Mg3InP3 (P21/c); r²SCAN; unit cell volume (28 atoms): 649.3 Å³
LaFe2P2 (I4/mmm); GGA-PBE; unit cell volume: 159.1 Å³; number of atoms in the cell: 10; volume per atom: 15.91 Å³
InGaN₂ (P3m1, No. 156); LDA; unit cell volume: 51.97 Å³; number of atoms in the cell: 4; volume per atom: 12.99 Å³
InAl2P2Sb (Imm2); PET-OMAD-S (machine-learned potential); unit cell volume (12 atoms): 292.4 Å³
Sr2PdTiO6 (C2/m); GGA-PBEsol; unit cell volume: 236.0 Å³; number of atoms in the cell: 20; volume per atom: 11.80 Å³
NiAg₃In₂ (Pm, No. 6); GGA-PBEsol; unit cell volume: 102.1 Å³; number of formula units Z: 1; volume per atom: 17.01 Å³
AuCu3Sn4 (P-3m1); GGA-PBEsol; unit cell volume: 154.3 Å³; number of atoms in the cell: 8
Ti₂NbMoAl₄ (Pmmm, No. 47); SevenNet-0 (machine-learned potential) (remark: doubtful: it relaxed to a cell whose proportions differ from the given one's by over 8%); unit cell volume (Z = 1): 128.7 Å³